{"compound": "tetragonal Cs4BaMnSe4", "space_group": "I-4", "method": "DFT (PBE)", "net moment [μB/formula unit]": 0.00}
{"compound": "rhombohedral Tl4BSe3Br", "space_group": "R3m", "method": "DFT (PBEsol)", "net magnetic moment [μB per formula unit]": 0.00}
{"compound": "monoclinic Sr4GeBr4", "space_group": "C2/m", "method": "DFT (r2SCAN)", "total magnetic moment [μB per formula unit]": 0.00}
{"compound": "monoclinic Y6Sb5Te", "space_group": "C2/m", "method": "r2SCAN+rVV10", "magnetic moment [μB per formula unit]": 0.00}
{"compound": "orthorhombic LiBO2", "space_group": "Pna21", "method": "DFT (r2SCAN)", "magnetic moment per formula unit [μB]": 0.00}
{"compound": "orthorhombic Al4GeSiAs4", "space_group": "Pmn21", "method": "hybrid DFT (HSE06)", "magnetic moment [μB/formula unit]": 0.00}
{"compound": "tetragonal MoMn4", "space_group": "I4/m", "method": "DFT (PBEsol)", "remark": "another spin order may be lower", "total magnetic moment [μB per formula unit]": 4.22}
{"compound": "trigonal CdMn2Cl6", "space_group": "P-31m", "method": "r2SCAN+U+rVV10", "remark": "the magnetic order is undecided", "total magnetic moment per formula unit [μB]": 0.00}
{"compound": "tetragonal ThCr2Ge2", "space_group": "I4/mmm", "method": "DFT (r2SCAN)", "magnetic moment per formula unit [μB]": 0.00}
{"compound": "Co3In2B2", "space_group": "Cmmm", "method": "DFT-LDA", "total spin moment [μB per formula unit]": 0.00}
{"compound": "orthorhombic InAlSiS4", "space_group": "Fdd2", "method": "DFT (r2SCAN)", "magnetic moment per formula unit [μB]": 0.00}
{"compound": "rhombohedral K2Sn2O3", "space_group": "R-3m", "method": "r2SCAN+rVV10", "net magnetic moment [μB/formula unit]": 0.00}
{"compound": "orthorhombic IrNi5CuAg", "space_group": "Immm", "method": "SOGGA", "remark": "another spin order may be lower", "magnetic moment per formula unit [μB]": 1.35}
{"compound": "trigonal Na3PdC2", "space_group": "P-31m", "method": "DFT (r2SCAN)", "total spin moment [μB/formula unit]": 0.00}
{"compound": "tetragonal BaCuCoAs2", "space_group": "I-4m2", "method": "PW91", "remark": "another spin order may be lower", "net magnetic moment [μB per formula unit]": 1.03}
{"compound": "IrO2", "space_group": "P42/mnm", "method": "optB88-vdW", "net magnetic moment [μB/formula unit]": 0.00}